Within HSE06 + spin-orbit coupling, As₄BeCdGe₂ [I4̄, No. 82] is found to have an intrinsic Seebeck coefficient at 600 K with DOS scattering of -320 uV/K and an intrinsic Seebeck coefficient at 900 K with DOS scattering of -293 uV/K.

Within DFT-r2SCAN, PdRhTiZn [I4̄m2, No. 119] (remark: metallic, and in good metals electrons carry most of the heat) is found to have a B/G of 2.52, a longitudinal speed of sound of 5.57 km s⁻¹, a S-wave velocity V_S of 2.84 km s⁻¹, an average speed of sound of 3.18 km s⁻¹, a Debye temperature of 391 K and a minimum lattice contribution to the thermal conductivity of 1.1 W/m·K.

LaZnGa2 [R-3m] was studied in DFT (LDA) (remark: doubtful: it includes the strain energy of another functional's geometry), where its formation energy per atom equals -0.5 eV per atom.

HfV2Se6 [C2/m] was studied in r2SCAN+rVV10, where its average QTAIM atomic volume of Hf equals 12.7 Å3, its average QTAIM atomic volume of V equals 9.9 Å3 and its average QTAIM atomic volume of Se equals 28.5 Å3.

Mg3SnGe5P6 [Cm] was studied in DFT-PBEsol, where its formation energy per atom equals -0.2 eV per atom.

AuH₂K [R3̄m, No. 166] was studied in DFT-r2SCAN, where its atomic volume equals 21 Å³/atom.

hafnium diarsenide (HfAs₂) [Pnma, No. 62] was studied in the RPA on formation and cohesion (on r2SCAN's orbitals), where its RPA cohesive energy equals 4.80 eV per atom and its random-phase-approximation (RPA) formation energy equals -0.80 eV per atom.

Within DFT-HSE06, Au₂Ba [P6/mmm, No. 191] is found to have a calculated band-gap energy of 0.0 eV.

Within DFT-HSE06, Be₂PoTe [I4̄2d, No. 122] is found to have a formation energy per atom of -0.3 eV per atom.

Within r2SCAN+U shifted to the HSE06 gap, Cl₆CrLiSn [P3̄1c, No. 163] is found to have a n(0) of 2.07, a high-frequency dielectric constant of 4.30, an optical constant n at 589 nm of 2.22, a birefringence in the long-wavelength limit of 0.031, a birefringence value (Δn) at λ = 589 nm of 0.050 and a direct-transition absorption onset at α = 1 × 10⁴ cm⁻¹ of 2.49 eV.

Within DFT-r2SCAN, Hf2Pd3Au [P4mm] is found to have a worst-axis ρ_0λ of 27.8 ×10⁻¹⁶ Ω m².

Within PBE0, Mg3Hf2ZrIr3Al3 [Imm2] is found to have an atomic volume of 16 Å³/atom.

Holes in magnesium selenide (MgSe) [R3m, No. 160] was studied in r2SCAN + spin-orbit coupling, where its thermoelectric power (TEP) at 300 K with doping of 1e+18 per cubic centimetre equals 588 uV/K, its thermoelectric power (TEP) at 300 K with doping of 1e+19 per cubic centimetre equals 391 uV/K, its thermoelectric power (TEP) at 300 K with doping of 1e+20 per cubic centimetre equals 208 uV/K and its thermoelectric power (TEP) at 300 K with doping of 1e+21 per cubic centimetre equals 63 uV/K.

Within DFT-r2SCAN, BaNbO₈P₂ [C2/m, No. 12] is found to have a B/G of 1.89, a longitudinal speed of sound of 5.24 km s⁻¹, a S-wave velocity V_S of 2.92 km s⁻¹, an average speed of sound of 3.25 km s⁻¹, a Debye temperature of 396 K and a minimum lattice contribution to the thermal conductivity of 1.0 W/m·K.

CrO₄Ru [I4₁md, No. 109] was studied in r2SCAN+U, where its bulk modulus equals 223 GPa.

Within DFT-r2SCAN, CoTi4S8 [C2/m] is found to have an electronic DOS at the Fermi energy of 0.30 per eV per atom.